r2SCAN+rVV10 predicts that sodium barium bromide (Na5BaBr7) (#63) has an energy above hull of 18 meV/atom, a cohesive energy of 3.36 eV/atom and a density of 3.71 g/cm³.
r²SCAN predicts that AgTiO(AsO4) (#15) has an energy above hull of 4 meV/atom, a cohesive energy of 4.96 eV/atom and a density of 5.23 g/cm³.
r2SCAN+rVV10 predicts that yttrium iridium telluride (Y4IrTe3) (#65) has an energy above hull of 56 meV/atom, a cohesive energy of 5.46 eV/atom, a density of 6.84 g/cm³ and a formation energy with spin-orbit coupling of -1.398 eV/atom.
r²SCAN gives sodium tantalum fluoride (NaTaF6) (#225) an energy above hull of 0.0 meV/atom, a cohesive energy of 5.26 eV/atom, a density of 3.62 g/cm³ and a formation energy with spin-orbit coupling of -3.471 eV/atom.
r²SCAN predicts that sodium aluminum oxide (Na7Al3O8) (#2) has an energy above hull of 0.0 meV/atom, a cohesive energy of 4.65 eV/atom and a density of 2.68 g/cm³.
r2SCAN+rVV10 predicts that Ca2TeAt2 (#164) has an energy above hull of 2 meV/atom, a density of 5.40 g/cm³ and a formation energy with spin-orbit coupling of -1.624 eV/atom.
r²SCAN gives SiO2 (#2) an energy above hull of 19 meV/atom, a cohesive energy of 6.45 eV/atom and a density of 1.71 g/cm³. As measured, SiO2 (amorphous, fused quartz glass) has a density of 2.2 g/cm³ (293 K). As measured, SiO2 (phase not stated) has a cohesive energy of 424 kcal/mol, or 6.13 eV per atom.
r²SCAN predicts that silver platinum fluoride (AgPtF6) (#12) has an energy above hull of 25 meV/atom, a cohesive energy of 3.18 eV/atom, a density of 5.87 g/cm³ and a formation energy with spin-orbit coupling of -1.475 eV/atom.
r2SCAN+U predicts that bismuth iron oxide (Bi3FeO6) (#36) has an energy above hull of 70 meV/atom, a density of 8.38 g/cm³ and a formation energy with spin-orbit coupling of -1.243 eV/atom.
r2SCAN+rVV10 gives thallium lead mercury chloride (TlPbHgCl5) (#15) an energy above hull of 87 meV/atom, a cohesive energy of 2.70 eV/atom, a density of 5.22 g/cm³ and a formation energy with spin-orbit coupling of -1.037 eV/atom.
r2SCAN+U predicts that calcium manganese titanium oxide (Ca2MnTiO6) (#14) has an energy above hull of 0.0 meV/atom and a density of 4.32 g/cm³.
r2SCAN+rVV10 predicts that potassium niobium chloride (K2Nb3Cl9) (#12) has an energy above hull of 0.0 meV/atom, a cohesive energy of 4.26 eV/atom and a density of 3.23 g/cm³.
r²SCAN predicts that cesium plutonium tantalum oxide (CsPuTaO6) (#74) has an energy above hull of 57 meV/atom, a cohesive energy of 5.98 eV/atom, a density of 7.05 g/cm³ and a formation energy with spin-orbit coupling of -2.821 eV/atom.
r²SCAN gives BaZrMoN4 (P21/m) an energy above hull of 63 meV/atom, a cohesive energy of 5.74 eV/atom and a density of 5.35 g/cm³.
r2SCAN+rVV10 predicts that K2CuSbCl6 (P1) has an energy above hull of 38 meV/atom, a cohesive energy of 3.14 eV/atom, a density of 2.85 g/cm³ and a formation energy with spin-orbit coupling of -1.474 eV/atom.
r2SCAN+rVV10 gives cesium thulium uranium selenide (Cs2Tm2USe6) (#12) (remark: 4f levels left out) an energy above hull of 0.0 meV/atom, a density of 5.88 g/cm³, a net moment without 4f moments of 0.00 μB per formula unit and a formation energy with spin-orbit coupling of -1.889 eV/atom.
r²SCAN predicts that CsNp(AsO4)2 (#147) has an energy above hull of 5 meV/atom, a cohesive energy of 4.83 eV/atom, a density of 4.72 g/cm³ and a formation energy with spin-orbit coupling of -2.030 eV/atom.
r2SCAN+rVV10 gives BaBAsS4 (#62) an energy above hull of 0.0 meV/atom, a cohesive energy of 4.45 eV/atom and a density of 3.39 g/cm³.
r²SCAN predicts that silver magnesium ruthenium fluoride (AgMgRuF6) (#163) has an energy above hull of 64 meV/atom, a cohesive energy of 4.12 eV/atom and a density of 4.57 g/cm³.
r2SCAN+rVV10 gives potassium sodium aluminum antimonide (K2NaAlSb2) (#72) an energy above hull of 0.0 meV/atom, a cohesive energy of 2.66 eV/atom, a density of 3.23 g/cm³ and a formation energy with spin-orbit coupling of -0.607 eV/atom.
r²SCAN gives sodium zinc oxide (Na2Zn2O3) (#96) an energy above hull of 0.0 meV/atom, a cohesive energy of 3.53 eV/atom and a density of 4.21 g/cm³.
r2SCAN+rVV10 predicts that thallium strontium uranium sulfide (Tl2Sr2US6) (#12) has an energy above hull of 61 meV/atom, a cohesive energy of 4.51 eV/atom, a density of 5.20 g/cm³ and a formation energy with spin-orbit coupling of -1.492 eV/atom.
r2SCAN+rVV10 predicts that cesium lanthanum plutonium sulfide (Cs3LaPu2S6) (#12) has an energy above hull of 3 meV/atom, a cohesive energy of 4.73 eV/atom, a density of 5.46 g/cm³ and a formation energy with spin-orbit coupling of -2.020 eV/atom.
r2SCAN+rVV10 predicts that ordered Hg0.5Zn0.5Te (#31) has an energy above hull of 8 meV/atom, a cohesive energy of 2.20 eV/atom, a density of 6.94 g/cm³ and a formation energy with spin-orbit coupling of -0.344 eV/atom.